1. Hf1 Li2 O3 (Cmmm): DFT (r2SCAN) V/N 10.6 A^3/atom
2. Ba1 P3 (C2/m): DFT (r2SCAN) ΔHf -0.84 eV atom⁻¹
3. Ir2 La4 S1 (C2/m): DFT (r2SCAN) Im ε_inter at ħω = 3 eV 14, Im ε_inter at ħω = 5 eV 7.8
4. Zr2TiNi4Sb4 (I-42m), at 600 K: DFT (r2SCAN) κL along a 4.1 W/(m K), LTC along the b-axis 4.1 W/(m K), phonon thermal conductivity parallel to c 3.8 W/(m K)
5. Fe2 Rh1 Si1 (P4mm): DFT (r2SCAN) reflectivity for light of wavelength 450 nm 51 %, reflectivity for light of wavelength 550 nm 52 %, reflectivity for light of wavelength 633 nm 57 %, reflectivity for light of wavelength 650 nm 59 %
6. N2 Ti1 Y1 (R-3m), in the YHfN2 lattice: PET-OMat-S (machine-learned potential) (remark: without LO-TO splitting) maximum zone-center phonon frequency (no LO-TO splitting) 489 cm⁻¹
7. H1 I1 K2 (Pnma): r2SCAN+rVV10 cv at 298 K 0.417 kJ/(kg K)
8. B1 Fe4 Th1 (P6/mmm), double counting: fixed, kelvin: 600: r2SCAN+DMFT at 600 K with a fixed double counting magnetic-ion contribution to the states at the poorer edge of the DMFT gap (0 if there is no gap or a wide band sets it) 0.00 %